Computed values

Pd (110)/ML SnSe junction by r2SCAN+rVV10 (remark: the sheet didn't stay whole) -> work of adhesion W_adh for rigid separation 3.339 J m⁻², interface distance d 1.364 angstrom, work function Φ of the contact 4.874 eV, VL shift on addition of the two-dimensional layer -0.472 eV
BaHfN2 (I-42d, No. 122) by SOGGA -> direction-averaged hole mass mh (harmonic mean) 0.805 m_e
CaLa2TiO6 (C2/m, No. 12) by HSE -> computed band-gap energy 4.8 eV
a-InGaZnO4, Al_{In}, averaged over sites, Fermi level at the valence band maximum, referenced to fcc Al and tetragonal In by r²SCAN (remark: the same calculation in HSE06 failed its lab check; a learned potential made the glass) -> E_f (q = +1) -3.35 eV, E_f (q = 0) -3.36 eV
In5P2AsBi2 (R3m, No. 160) by GGA-PBEsol -> lowest optical phonon frequency at Γ (imaginary shown as negative) 17.62 cm-1
CsAuSe3 (C2/c) by r²SCAN -> Se rms vibrational amplitude per axis at 0 K 5.1 pm, Se rms vibrational amplitude per axis at 300 K 16.4 pm, Cs rms vibrational amplitude per axis at 0 K 5.5 pm, Cs rms vibrational amplitude per axis at 300 K 19.7 pm, Au rms vibrational amplitude per axis at 0 K 4.2 pm, Au rms vibrational amplitude per axis at 300 K 15.5 pm
Sr3Ga2N4 (C2/c, No. 15) by r²SCAN -> effective hole mass along a direction tilted 2° from the normal to the a–b plane 0.40 m_e, effective hole mass along a direction 2° from the a axis 2.7 m_e, hole mass along the b-axis 3.4 m_e
D022 TaAl3, Pt_{Al} (site 2 of 2), 1 of 27 replaced by TM -> N(E) within ~0.4 eV of EF 0.276 states/eV per atom
BaAsSe3 (P21/c, No. 14), at a temperature of 300 K by r2SCAN+rVV10 -> phonon thermal conductivity in the a direction inside one 100 nm grain 0.63 W/(m K), b-axis lattice thermal conductivity of a single 100 nm grain 0.60 W/(m K), single-grain lattice thermal conductivity κl (c axis, 100 nm grain) 0.82 W/(m K)
Ti8C5 (R-3m) by r2SCAN+DMFT at 600 K with a fixed double counting, paramagnetic -> charge gap of the paramagnetic DMFT solution 0.0 eV, m*/m_band (DMFT) 1.13, DMFT-calculated electronic heat capacity coefficient per f.u. 6.9 mJ/(mol K²), largest DMFT instantaneous on-site magnetic moment (z component) 1.54 μB, max. long-lived local moment mz (DMFT, PM phase) 0.08 μB
α-cristobalite SiO2 (P41212), at 300 K by r²SCAN -> isochoric volumetric heat capacity 1.71 MJ/(m³ K)
Sr3Nb2O7 (I4/mmm, No. 139), (101) surface by r²SCAN -> specific surface energy 1.1 J m⁻²
AgHBrI (Pm) by HSE -> computed minimum direct band gap 2.829 eV
SrCaCuS3 (Cmcm, No. 63) by r²SCAN -> volume per atom 23 Å3/atom
Ti3N (R-3c) by GFN1-xTB (tight binding) -> bulk modulus B0 185 GPa
Mg3Pd2Au2 (C2/m, No. 12) by r²SCAN -> absorption cross section per unit volume of a small sphere in water from 400 to 700 nm 24 μm²/μm³, absorption cross section per unit volume of a small sphere in water from 700 to 1350 nm 3.3 μm²/μm³
Ti2ZrSe2Te4 (P3m1, No. 156) by GGA-PBEsol -> N(E) within ~0.2 eV of EF 0.660 states/eV per atom
ordered VS0.5Se1.5 (Pmn21, No. 31) by r2SCAN+rVV10 -> DOS spin polarization near EF 74.34 %, max. atomic spin moment ms 1.308 μB
Cu2SnTe3 (Fdd2, No. 43) by r2SCAN+rVV10 -> per-atom electron population of the occupied Cu(3d) states 9.8, copper 3d band centre (filled states only, Fermi level at zero) -2.71 eV, per-atom electron population of the occupied Sn(5s) states 1.5, tin 5s band centre (filled states only, Fermi level at zero) -8.44 eV, per-atom electron population of the occupied Sn(5p) states 2.2, per-atom electron population of the occupied Te(5s) states 1.8
Ba2ScGaO5 (Imma, No. 74) by r²SCAN -> specific isochoric heat capacity cv at T = 298 K 0.397 J g⁻¹ K⁻¹
GaVO2(OH)2 (C2/m, No. 12) by r2SCAN+rVV10 -> net magnetization 0.0 Bohr magnetons per atom
C7H14ClNO6 (P-1, No. 2) by r2SCAN+rVV10 -> shear modulus 5.6 GPa, E 14.9 GPa, Poisson coefficient 0.32, crystallographic density Dx 1.55 g cm⁻³, bulk modulus (K) 12.4 GPa, universal anisotropy index (5G_V/GR + KV/KR − 6) 2.4
Y3Zn4In2 (C2/m, No. 12) by r²SCAN -> shear modulus 47.3 GPa, E 116 GPa, Poisson coefficient 0.23, crystallographic density Dx 6.44 g cm⁻³, bulk modulus (K) 70.0 GPa, universal anisotropy index (5G_V/GR + KV/KR − 6) 0.50
Tl2BaSnSe4 (P-421c, No. 114) by r2SCAN+rVV10 -> bulk modulus B0 27 GPa
Rb3MgH5 (I4/mcm), neutral Rb vacancy, site 8h at 0.18 0.68 0, Rb-rich by r²SCAN -> defect formation energy 2.8 eV
HgMnF2 (R-3m, No. 166) by r2SCAN+U+rVV10 -> μ0M 0.76 T
PdAlTe2 (R3m, No. 160) by r2SCAN+rVV10 -> main component Vzz of the EFG tensor at Pd -2.24 ×10²¹ V/m², Pd quadrupolar asymmetry parameter ηQ 0.01, absolute value of the nuclear quadrupole coupling constant of palladium 35.8 MHz, frequency of the uppermost Pd NQR line 10.7 MHz, main component Vzz of the EFG tensor at Al 1.23 ×10²¹ V/m², Al quadrupolar asymmetry parameter ηQ 0.00
Sr2Zn4Ge3Bi (P-4m2, No. 115) by r²SCAN -> mean Bader effective charge QB of Sr 1.41 e, mean Bader effective charge QB of Zn 0.06 e, mean Bader effective charge QB of Ge -0.87 e, mean Bader effective charge QB of Bi -0.44 e
C17H12N2O4 (P-1) by r2SCAN+rVV10 -> closest C–H contact distance 1.08 angstrom, closest C–O contact distance 1.21 angstrom, closest O–N contact distance 1.22 angstrom, closest C–N contact distance 1.32 angstrom, shortest C–C bond length 1.36 angstrom
ScIrIn2 (Cmcm, No. 63) by r²SCAN -> ε2^inter(3 eV) 18, ε2^inter(5 eV) 8.0
amorphous aluminum tin indium gallium oxide (Al0.34Sn0.32In0.2Ga0.14O1.66) by r2SCAN+rVV10 (remark: a learned potential made the glass; this method failed its lab check; its conductivities tend to be low) -> harmonic (Allen-Feldman) thermal conductivity at 100 K 0.408 W/(m K), harmonic (Allen-Feldman) thermal conductivity at 150 K 0.564 W/(m K), harmonic (Allen-Feldman) thermal conductivity at 200 K 0.677 W/(m K), harmonic (Allen-Feldman) thermal conductivity at 250 K 0.759 W/(m K), harmonic (Allen-Feldman) thermal conductivity at 400 K 0.893 W/(m K), harmonic (Allen-Feldman) thermal conductivity at 500 K 0.935 W/(m K)
LiLa2YTa2O8F4 (P2/c, No. 13) by HSE -> computed band-gap energy 5.9 eV